Task: estimate the EAM (force field) result for CoFe2 (#69).
Answer: volume of the unit cell (12 atoms) 137.7 Å³ and volume per atom 11.47 Å³

Q: What does MS-B86bl give for HfP2V3 (#107)?
A: The cell volume V is 167.6 Å³ and the number of formula units Z is 2.

Q: What does r2SCAN+rVV10 give for CaClI (#12)?
A: The cell volume (Z = 8) is 819.0 Å³.

Task: estimate the DFT-PBEsol result for Ga2S3 (#167).
Answer: cell volume (hexagonal axes) 538.1 Å³, number of formula units Z 6 and volume per atom 17.94 Å³